Simulation summary

[r²SCAN shifted to the HSE06 gap] Na8CeO6 (R-3): ordinary index no at 589 nm (E ⊥ c) = 1.75, RI at 589 nm (along c) = 1.76
[r²SCAN+rVV10 shifted to the HSE06 gap] Cs3Er2NpS6 (C2/m): n(589 nm, E ⊥ ab) = 2.24, refractive index at 589 nm for light polarized along b = 2.53, n (E ∥ a, λ = 589 nm) = 2.54
[r²SCAN+rVV10 shifted to the HSE06 gap] tetragonal K1 La1 Se4 (P4/nbm): ordinary index no at 589 nm (E ⊥ c) = 2.99, RI at 589 nm (along c) = 2.33
[r²SCAN shifted to the HSE06 gap + SOC] K3YBi2Se6 (C2/m): n(589 nm, E ⊥ ab) = 3.09, n (E ∥ a, λ = 589 nm) = 3.95, refractive index at 589 nm for light polarized along b = 3.95
[r²SCAN+rVV10 shifted to the HSE06 gap] monoclinic Bi2 P1 Sb1 Sr6 (P2_1/c): n (E ∥ a, λ = 589 nm) = 3.60, refractive index at 589 nm for light polarized along b = 3.78, n(589 nm, E ⊥ ab) = 3.88
[r²SCAN+rVV10 shifted to the HSE06 gap] monoclinic Cl2 Cu3 O6 Se2 (C2/m): refractive index n at 55° from [100] (λ = 589 nm) = 1.84, index of refraction at 589 nm for light polarized 34° from the c-axis = 2.19, refractive index at 589 nm for light polarized along b = 2.24
[r²SCAN shifted to the HSE06 gap] tetragonal Mg1 P2 Sn1 (I-42d): ordinary index no at 589 nm (E ⊥ c) = 3.24, RI at 589 nm (along c) = 3.36
[r²SCAN shifted to the HSE06 gap] Na2BaSi2O6 (P21): refractive index at 589 nm for light polarized along b = 1.61, refractive index n at 19° from [100] (λ = 589 nm) = 1.61, index of refraction at 589 nm for light polarized 21° from the c-axis = 1.63
[r²SCAN+rVV10 shifted to the HSE06 gap] monoclinic Cs2 S1 Te1 Zn1 (P2_1/m): index of refraction at 589 nm for light polarized 5° from the c-axis = 1.98, refractive index (589 nm, nearly ⊥ bc plane) = 2.19, refractive index at 589 nm for light polarized along b = 2.41
[r²SCAN+rVV10 shifted to the HSE06 gap] rhombohedral Cl2 Cs1 Tl1 (R-3m): ordinary index no at 589 nm (E ⊥ c) = 1.84, RI at 589 nm (along c) = 1.83
[r²SCAN+rVV10 shifted to the HSE06 gap] triclinic C12H8F6O3 (P-1): refractive index n at 46° from [100] (λ = 589 nm) = 1.48, index of refraction at 589 nm for light polarized 26° from the c-axis = 1.75, refractive index n at 48° from [100] (λ = 589 nm) = 1.88
[r²SCAN shifted to the HSE06 gap] Yb2Te4O11 (C2/c): index of refraction at 589 nm for light polarized 44° from the c-axis = 1.90, refractive index at 589 nm for light polarized along b = 2.01, refractive index n at 28° from [100] (λ = 589 nm) = 2.08
[r²SCAN shifted to the HSE06 gap + SOC] monoclinic Al1 Bi1 Ga2 S6 (C2/c): refractive index at 589 nm for light polarized along b = 2.97, refractive index n at 41° from [100] (λ = 589 nm) = 3.01, index of refraction at 589 nm for light polarized 20° from the c-axis = 3.34
[r²SCAN shifted to the HSE06 gap] orthorhombic Cr1 Mn2 Si6 (C222): n (E ∥ a, λ = 589 nm) = 4.64, refractive index at 589 nm for light polarized along b = 3.93, RI at 589 nm (along c) = 4.46
[r²SCAN+U shifted to the HSE06 gap] triclinic O13 Si4 V4 (P-1): index of refraction at 589 nm for light polarized 47° from the c-axis = 1.24, index of refraction at 30° to the b-axis for a wavelength of 589 nm = 1.73, refractive index n at 3° from [100] (λ = 589 nm) = 2.06
[r²SCAN+rVV10 shifted to the HSE06 gap] trigonal Cd2 Cl6 Pb1 (P-31m): ordinary index no at 589 nm (E ⊥ c) = 1.99, RI at 589 nm (along c) = 1.98
[r²SCAN shifted to the HSE06 gap] monoclinic Ag1 K1 N2 O6 (C2/c): index of refraction at 589 nm for light polarized 23° from the c-axis = 1.46, refractive index at 589 nm for light polarized along b = 1.78, refractive index n at 40° from [100] (λ = 589 nm) = 1.80
[r²SCAN shifted to the HSE06 gap + SOC] orthorhombic F4 Fr1 Sc1 (Cmcm): n (E ∥ a, λ = 589 nm) = 1.50, refractive index at 589 nm for light polarized along b = 1.52, RI at 589 nm (along c) = 1.49
[r²SCAN shifted to the HSE06 gap] monoclinic Eu1 F5 Lu1 (C2/c): n (E ∥ a, λ = 589 nm) = 1.61, n(589 nm, E ⊥ ab) = 1.62, refractive index at 589 nm for light polarized along b = 1.62
[r²SCAN shifted to the HSE06 gap + SOC] rhombohedral Bi4 Se3 Te3 (R3m): ordinary index no at 589 nm (E ⊥ c) = 4.76, RI at 589 nm (along c) = 5.67
[r²SCAN shifted to the HSE06 gap] NaCu2F6 (C2/m): refractive index at 589 nm for light polarized along b = 0.67, n(589 nm, E ⊥ ab) = 1.61, n (E ∥ a, λ = 589 nm) = 1.67
[r²SCAN+rVV10 shifted to the HSE06 gap] Ba2UNpS6 (P21/c): refractive index (589 nm, nearly ⊥ ab plane) = 1.50, refractive index at 589 nm for light polarized along b = 1.73, refractive index n at 6° from [100] (λ = 589 nm) = 1.96
[r²SCAN shifted to the HSE06 gap + SOC] monoclinic I4 Mg1 Sr1 (P2/m): refractive index (589 nm, nearly ⊥ bc plane) = 2.01, refractive index at 589 nm for light polarized along b = 2.04, index of refraction at 589 nm for light polarized 9° from the c-axis = 2.05
[r²SCAN shifted to the HSE06 gap] Y2CuGe4O12 (P-1): index of refraction at 34° to the b-axis for a wavelength of 589 nm = 1.71, index of refraction at 589 nm for light polarized 23° from the c-axis = 1.77, refractive index n at 52° from [100] (λ = 589 nm) = 1.78